When CeGeO4 [I41/amd] is calculated with hybrid DFT (HSE06), the volume is 13.3 A^3/atom. When CuNb2O6 [C2/m] is calculated with DFT (r2SCAN), the Nb–O nearest-neighbor distance is 1.79 Å and the Cu–O nearest-neighbor distance is 1.88 Å.